Calculated properties

Calculations on TmCu4Al7O16 (space group P2/m) with r2SCAN+U (remark: 4f moments left out) yield a maximum magnetic moment on an individual atom of 0.74 μ_B, a saturation magnetisation μ_0M_s of 0.00 T and a lowest energy among non-FM spin configurations, referenced to FM of -3 meV per magnetic atom.

With r2SCAN, we obtain for Th2C (space group Fd-3m) (remark: the magnetic order is undecided) a maximum magnetic moment on an individual atom of 0.06 μ_B, a saturation magnetisation μ_0M_s of 0.09 T and an unsigned degree of spin polarisation at EF of 21 %.

With HSE06+D3, we obtain for AlTiSe3 (space group P21/m) (remark: the magnetic order is undecided) a maximum magnetic moment on an individual atom of 0.83 μ_B, a saturation magnetisation μ_0M_s of 0.11 T and a lowest energy among non-FM spin configurations, referenced to FM of 0.0 meV per magnetic atom.

Calculations on Sr6C (space group C2/m) with r2SCAN (remark: the magnetic order is undecided) yield a maximum magnetic moment on an individual atom of 0.05 μ_B, a saturation magnetisation μ_0M_s of 0.02 T and an unsigned degree of spin polarisation at EF of 19 %.